Simulation summary

formula  symmetry  functional  result
Sn2MoO7  No. 14  r2SCAN+rVV10  cell volume V (Z = 4) 480.8 Å³
Ti2InN3  P-3m1  PBEsol  cell volume V (Z = 1) 62.45 Å³